First-principles data

r2SCAN and r2SCAN+rVV10 run on SiNF in Pmn2_1 finished: maximum Pockels coefficient r_max = 0.95 pm/V, maximum electro-optic figure of merit n³r = 5.13 pm/V, max. EO figure of merit n³r/εr (εr parallel to the field) = 0.83 pm/V
r2SCAN run on TaNbW6 in P4/mmm (remark: metallic, and in good metals electrons carry most of the heat) finished: electronic contribution to the thermal conductivity at 300 K (Wiedemann–Franz law) = 140 W/m·K, Pugh ratio (K/G) = 2.26, longitudinal speed of sound = 5.10 km/s, speed of sound (transverse waves) = 2.69 km/s, mean sound speed = 3.01 km/s, θD = 353 K, lower limit of lattice thermal conductivity = 0.91 W/m·K
r2SCAN run on La2Zr3Ge4 in Pnma finished: bulk modulus B0 = 94 GPa
r2SCAN run on La6YMg2 in Fmmm finished: mean Bader charge on lanthanum atoms = 0.25 e, mean Bader charge on yttrium atoms = -0.15 e, mean Bader charge on magnesium atoms = -0.68 e